LiBF₄ (I4̄) / r2SCAN / K0 5 GPa
SrPtAs (P6₃/mmc) / r2SCAN+rVV10 / mean atomic volume 23.3 Å³/atom
BN (Fmm2), +0.5% biaxial strain in the (010) plane / vdW-DF-cx / energy relative to the unstrained structure 1.504 meV atom⁻¹ / avg. in-plane stress (+ = tension) 5.389 GPa
Sb₂Se₃ (Pnma), two-dimensional crystal, 1 layer / PET-OMAD-S+D3(BJ) (machine-learned potential) / cleavage energy Ecl 0.90 J m⁻²